Calculations on TaNbGaC in P63mc with r²SCAN yield an electrons per atom (filled shells, Ga 4p) of 2.2, a band centre from the Fermi level (filled shells, Ga 4p) of -3.27 eV, an electrons per atom (filled shells, C 2p) of 3.2 and a band centre from the Fermi level (filled shells, C 2p) of -5.08 eV.
Calculations on tetragonal ZrCuIn₅ in No. 123 with GGA-PBEsol yield a bulk modulus of 78 GPa.
With SevenNet-0 (machine-learned potential), we obtain for NbRh3Al2 in P4/mmm (on the lattice of NbRh3Ga2) a lowest optical phonon at the zone centre (negative if imaginary) of 66.21 cm⁻¹.
With r2SCAN+U, we obtain for orthorhombic MgVO₃ in No. 63 (calculated at 600 K) a median free path (heat carriers) of 17 nm, a median speed (heat carriers) of 3.9 km/s and a median lifetime (heat carriers) of 4.4 ps.
With r2SCAN+rVV10, we obtain for monoclinic SrAgCrTe₃ in No. 11 a distance to the next valence band of its spin of 0.13 eV.
With r2SCAN+rVV10, we obtain for orthorhombic BaLaCuSe₃ in No. 63 a mean Bader charge (Ba) of 1.46 e, a mean Bader charge (La) of 1.81 e, a mean Bader charge (Cu) of 0.29 e and a mean Bader charge (Se) of -1.19 e.
Calculations on monoclinic Bi₂MgO₅ in No. 14 with r²SCAN yield a bulk over shear modulus of 2.12, a longitudinal sound speed of 3.98 km/s, a transverse sound speed of 2.14 km/s, a mean sound speed of 2.39 km/s, a Debye temperature of 291 K and a minimum lattice thermal conductivity of 0.77 W/(m K).
Calculations on triclinic BaSn₂VF₈ in No. 2 with r2SCAN+U yield a rms displacement at 298 K (V, a) of 0.107 Å, a rms displacement at 298 K (V, b) of 0.098 Å, a rms displacement at 298 K (V, c) of 0.094 Å, a rms displacement at 298 K (F, a) of 0.156 Å, a rms displacement at 298 K (F, b) of 0.130 Å and a rms displacement at 298 K (F, c) of 0.133 Å.
Calculations on orthorhombic Sr₂Al₆O₁₁ in No. 58 with r²SCAN yield a bulk over shear modulus of 1.74, a longitudinal sound speed of 7.58 km/s, a transverse sound speed of 4.33 km/s, a mean sound speed of 4.81 km/s, a Debye temperature of 628 K and a minimum lattice thermal conductivity of 1.7 W/(m K).
With r²SCAN, we obtain for the (101̄) surface plane of monoclinic ordered Ga₀.₂₅Al₀.₇₅N in No. 8 (outermost layer Al₂N₂, subsurface GaAlN₂, from the bulk band edges) a surface electron affinity of 1.99 eV.
Calculations on rhombohedral Ta₂Ru₃Ge₂ in No. 160 with r2SCAN shifted to the HSE06 gap yield a computed onset above band gap of 0.90 eV, an onset of direct absorption at 10 per μm of 1.95 eV, a direct absorption at 589 nm of 18 per μm and an efficiency of an ideal solar cell 0.5 μm thick by direct absorption of 10.7 %.
Calculations on monoclinic Tl₃InCr₂Se₆ in No. 12 with r2SCAN+rVV10 yield a mean Bader basin volume (Tl) of 28.4 Å³, a mean Bader basin volume (In) of 16.6 Å³, a mean Bader basin volume (Cr) of 11.2 Å³ and a mean Bader basin volume (Se) of 27.9 Å³.